Simulation summary

Crystal & Space group & Method & Result \\
\hline
Lu2O3 & R3m & PBEsol & cell volume (hexagonal axes, Z = 3) 209.8 Å³ \\
Al5P2As3 & I-4m2 & PBEsol & unit cell volume (20 atoms) 438.0 Å³; volume per atom 21.90 Å³ \\